{"compound": "cubic SrCa3O4", "space_group": "No. 221", "method": "DFT (r2SCAN)", "magnetic moment [μB per formula unit]": 0.00}
{"compound": "tetragonal RuTiAl", "space_group": "No. 107", "method": "PBEsol+SOC", "remark": "another spin order may be lower", "net moment m per formula unit [Bohr magnetons]": 0.74}
{"compound": "rhombohedral NdMo6Te8", "space_group": "No. 148", "method": "DFT (PBEsol)", "remark": "other calculations of this phase find no net moment", "total magnetic moment [μB per formula unit]": 3.48}
{"compound": "monoclinic Ge3As2P", "space_group": "No. 12", "method": "rev-vdW-DF2", "magnetic moment [μB/formula unit]": 0.00}
{"compound": "orthorhombic K2CuP", "space_group": "No. 63", "method": "hybrid DFT (HSE06)", "net moment [μB/formula unit]": 0.00}
{"compound": "tetragonal Ba4ZrTi3O12", "space_group": "No. 107", "method": "DFT (r2SCAN)", "magnetic moment [μB per formula unit]": 0.00}
{"compound": "IrSbTe4", "space_group": "P21/c", "method": "r2SCAN+rVV10", "magnetic moment [μB per formula unit]": 0.00}
{"compound": "trigonal EuTiTaO6", "space_group": "No. 149", "method": "DFT (r2SCAN)", "remark": "the magnetic order is undecided", "net moment m per formula unit [Bohr magnetons]": 6.00}
{"compound": "orthorhombic WVO4", "space_group": "No. 65", "method": "DFT (PBEsol)", "total magnetic moment [μB/formula unit]": 2.10}
{"compound": "orthorhombic NbFeGe", "space_group": "No. 46", "method": "DFT (PBE)", "magnetic moment [μB per formula unit]": 0.00}
{"compound": "tetragonal FeCo4Pd3", "space_group": "No. 139", "method": "DFT (LDA)", "remark": "another spin order may be lower", "total magnetic moment [μB/formula unit]": 10.55}
{"compound": "BaSrCo4O8", "space_group": "P-31m", "method": "hybrid DFT (HSE06)", "remark": "not the ground state; doubtful: the run may have ended in a false, metastable or unconverged electronic or spin state", "total magnetic moment [μB per formula unit]": 8.00}
{"compound": "tetragonal BaSrO2", "space_group": "No. 141", "method": "DFT (r2SCAN)", "magnetic moment [μB per formula unit]": 0.00}
{"compound": "hexagonal ReRu3Pt2", "space_group": "No. 189", "method": "DFT (PBE)", "net magnetic moment [μB per formula unit]": 0.00}
{"compound": "CsCuTiSeS2", "space_group": "Cmc21", "method": "r2SCAN+rVV10", "total spin moment [μB/formula unit]": 0.00}
{"compound": "tetragonal KCaSb", "space_group": "No. 129", "method": "DFT (PBE)", "magnetic moment [μB per formula unit]": 0.00}